DFT results

formula, symmetry, system, functional, remark, result
Ca2LaNbO6, R3, -, r²SCAN, -, root-mean-square displacement of Ca along one axis at 0 K 0.047 Å; root-mean-square displacement of La along one axis at 0 K 0.036 Å; root-mean-square displacement of Nb along one axis at 0 K 0.033 Å; root-mean-square displacement of O along one axis at 0 K 0.059 Å
PbBi₂Se₄, No. 12, -, r2SCAN+rVV10, -, average volume per atom 29.1 Å^3/atom
kermesite (antimony oxysulfide), -, "point defect Sb(S), 2i site at (0.49, 0.31, 0.2), under the growth conditions most favorable for the defect", r2SCAN+rVV10 with HSE06 band edges, -, defect formation energy of the -1 charge state for EF at the valence band edge 2.10 eV
MnAlSi(1 0 3) slab, No. 107, non-spin-polarized, r²SCAN, may be polar, γ_surf 2.44 J m-2
Hf₂ZrPd₄Sb₄, No. 121, -, r²SCAN, -, avg. Bader vol. (Hf) 14.9 Å³; avg. Bader vol. (Zr) 15.1 Å³; avg. Bader vol. (Pd) 22.5 Å³; avg. Bader vol. (Sb) 28.7 Å³
Ti₄AlSn, No. 12, -, r²SCAN, -, electron-phonon coupling constant λ 0.235; mean free path of electrons at room temperature 6.330 nm
NiSnSbO6, C2/c, -, r2SCAN+U, -, average Bader charge of Ni 1.44 e; average Bader charge of Sn 2.56 e; average Bader charge of Sb 3.03 e; average Bader charge of O -1.17 e
K₃Mn₅Al₂Ge₂O₁₈, No. 4, -, r2SCAN+rVV10, -, maximum atomic magnetic moment μ_max 3.14 μB; μ0M 0.00 T; min(E_non-FM) − EFM -37 meV per magnetic atom